Computed values

crystal & space group & case & functional & AMSET thermopower at n = 10¹⁹ cm⁻³ and T = 300 K [μV K⁻¹] & peak n-type thermoelectric power factor S²σ at room temperature from AMSET [μW/(cm K²)] & maximum n-type power factor along the best axis at room temperature (AMSET) [μW/(cm K²)] & AMSET peak σS² along the most favourable axis divided by σS² along the least favourable axis at equal n-type doping and 300 K & zT_max (n-type, 300 K, assumed κ_lat) \\
\hline
TlBiTe2 & R3m & temperature: 300, bands: hse06, carriers: electrons, doping: 19 & AMSET without the carriers' screening of phonons (r2SCAN's bands fitted to HSE06's, with spin-orbit coupling) & -224 & 21.9 & 28.7 & 1.5 & 0.37 \\